Calculations on CdMg₃Te₄ (Pmm2) with HSE06 yield a cell volume V of 273.1 Å³ and a number of formula units Z of 1.

Calculations on Mg₃Hg₃SeS₅ (Cm) with PET-OMat-S (machine-learned potential) yield a unit cell volume of 613.5 Å³, a number of atoms in the cell of 24 and a volume per atom of 25.56 Å³.

With r2SCAN, we obtain for YAg3O4 (Pm-3n) a unit cell volume of 218.4 Å³, a number of formula units Z of 2 and a volume per atom of 13.65 Å³.

Calculations on Ti₂Fe₄AlSb (P4/mmm) with r2SCAN yield a volume of the conventional unit cell of 101.0 Å³, a number of formula units Z of 1 and a volume per atom of 12.63 Å³.

With PBE, we obtain for Ba₂ZrSnO₆ (P4/mmm) a unit cell volume (Z = 1) of 149.4 Å³.

Calculations on Ru(HF2)F4 (P-1) with r²SCAN+rVV10 yield a volume of the conventional unit cell (Z = 1) of 92.96 Å³.

With PBE0, we obtain for LiGaSe2 (Pna21) a conventional cell volume (16 atoms) of 375.5 Å³.

With HSE03, we obtain for SrCuSi (P6₃/mmc) a unit cell volume of 137.9 Å³ and a number of formula units Z of 2.

Calculations on TlMo₆O₁₇ (P3̄m1) with r2SCAN yield a conventional cell volume of 373.4 Å³, a number of formula units Z of 1 and a volume per atom of 15.56 Å³.

With r²SCAN+rVV10, we obtain for InTe₂ (P3̄m1) a volume of the conventional unit cell of 90.18 Å³ and a number of formula units Z of 1.

Calculations on Cu2Sb (Fm-3m) with BEEF-vdW yield a unit cell volume (Z = 4) of 231.3 Å³ and a volume per atom of 19.27 Å³.

Calculations on Y₂Ni₂Ga (Immm) with PET-OMat-S (machine-learned potential) yield a conventional cell volume (10 atoms) of 186.1 Å³.

Calculations on Ho₂Rh₃Si₅ (Ibam) with r2SCAN yield a cell volume V (40 atoms) of 646.4 Å³.

Calculations on (H3O)MgF3 (R3) with PBEsol yield a unit cell volume (hexagonal axes, 24 atoms) of 192.7 Å³.

With HSE06, we obtain for MgCd7O8 (Fm-3m) a unit cell volume (64 atoms) of 807.7 Å³.

With r2SCAN, we obtain for MgIn₄ (C2) a cell volume V (Z = 4) of 518.6 Å³.